Computed values

Compound; Space group; Functional; Remark; Result; lab value
RbV(HPO3)2; Cmc21; r2SCAN+U; -; "isochoric heat capacity (50 K) 40 J/(mol K); isochoric heat capacity (100 K) 86 J/(mol K); isochoric heat capacity (200 K) 145 J/(mol K); isochoric heat capacity (298 K) 181 J/(mol K); isochoric heat capacity (600 K) 242 J/(mol K); isochoric heat capacity (1000 K) 271 J/(mol K)"; -
CrRu2Ir6; C2/m; PBEsol+DMFT; -; electronic heat capacity coefficient γ 20.403 mJ/(mol K²); -
K2Au2NpTe4; C2/m; r2SCAN+rVV10; -; "cohesive energy 3.58 eV/atom; states at Fermi level 0.29 per eV per atom; unenhanced Sommerfeld coefficient 6.12 mJ/(mol K²); density 7.26 g/cm³"; -
EuBi2; I41/amd; r2SCAN+rVV10; -; "energy above hull 9 meV/atom; cohesive energy 3.25 eV/atom; states at Fermi level 0.47 per eV per atom; unenhanced Sommerfeld coefficient 3.33 mJ/(mol K²); density 10.1 g/cm³; formation energy with spin-orbit coupling -0.762 eV/atom"; -
Mo2SiGe3; Amm2; PBEsol+DMFT; -; electronic heat capacity coefficient γ 1.530 mJ/(mol K²); -
Sr5MnFe4O10; Cmmm; r2SCAN+U; -; "energy above hull 50 meV/atom; states at Fermi level 0.02 per eV per atom; unenhanced Sommerfeld coefficient 1.0 mJ/(mol K²); density 5.24 g/cm³"; -
Sr3Ir2In2; Pbcm; r2SCAN; -; "energy above hull 44 meV/atom; cohesive energy 3.93 eV/atom; states at Fermi level 0.39 per eV per atom; unenhanced Sommerfeld coefficient 6.37 mJ/(mol K²); density 7.62 g/cm³; formation energy with spin-orbit coupling -0.426 eV/atom"; -
NiAl2Se4; C2/m; PBEsol+DMFT; not the ground state; electronic heat capacity coefficient γ 15.386 mJ/(mol K²); -
GeTa2Te4; P2_1/c; r2SCAN+rVV10; -; "energy above hull 0.0 meV/atom; cohesive energy 4.82 eV/atom; states at Fermi level 0.03 per eV per atom; unenhanced Sommerfeld coefficient 0.49 mJ/(mol K²); density 8.51 g/cm³; formation energy with spin-orbit coupling -0.419 eV/atom"; -
Zr4Ni2N; Fd-3m; r2SCAN; -; "isochoric heat capacity (50 K) 42.0 J/(mol K); isochoric heat capacity (100 K) 99.4 J/(mol K); isochoric heat capacity (200 K) 142.8 J/(mol K); isochoric heat capacity (298 K) 157.5 J/(mol K); isochoric heat capacity (600 K) 170.1 J/(mol K); isochoric heat capacity (1000 K) 172.9 J/(mol K)"; -
Rb3CaCe2S6; C2/m; r2SCAN+rVV10; -; "energy above hull 0.0 meV/atom; cohesive energy 4.71 eV/atom; states at Fermi level 0.90 per eV per atom; unenhanced Sommerfeld coefficient 25.3 mJ/(mol K²); density 3.74 g/cm³"; -
La2B5; P2_1/c; r2SCAN; -; "energy above hull 14 meV/atom; cohesive energy 6.09 eV/atom; states at Fermi level 0.28 per eV per atom; unenhanced Sommerfeld coefficient 4.69 mJ/(mol K²); density 5.49 g/cm³"; -
Sc4PdInAl2; R-3m; r2SCAN; -; "energy above hull 86 meV/atom; cohesive energy 4.28 eV/atom; states at Fermi level 0.50 per eV per atom; unenhanced Sommerfeld coefficient 9.36 mJ/(mol K²); density 4.76 g/cm³"; -
W76Al18Nb6 amorphous alloy; -; r2SCAN; "a learned potential made the glass; some cells are partly ordered"; "states at Fermi level 0.59 per eV per atom; bare Sommerfeld coefficient 1.7 ×10⁻⁴ k_B/K per atom"; -
ZnBeTe2; P-4m2; r2SCAN+rVV10; -; "isochoric heat capacity (50 K) 32.4 J/(mol K); isochoric heat capacity (100 K) 58.8 J/(mol K); isochoric heat capacity (200 K) 81.6 J/(mol K); isochoric heat capacity (298 K) 90.0 J/(mol K); isochoric heat capacity (600 K) 97.2 J/(mol K); isochoric heat capacity (1000 K) 98.8 J/(mol K)"; -
orthorhombic CaZrO3; Pnma; r2SCAN, harmonic; -; "ratio of the lowest phonon gap's upper edge to its lower (1 if there is no gap) by r2SCAN 1.29; zero-point energy by r2SCAN 60.3 meV per atom; vibrational entropy at 298 K by r2SCAN 101.5 J/(mol K)"; standard entropy = 100.08 J/(mol K) (298 K)